Zr4CN3 (P-3m1) was studied in PET-OMat-S (machine-learned potential), where its volume of the conventional unit cell (Z = 1) equals 99.15 Å³. Within DFT-r2SCAN, Pa₂VS₅ (C2/c) is found to have a volume of the conventional unit cell (Z = 4) of 663.4 Å³.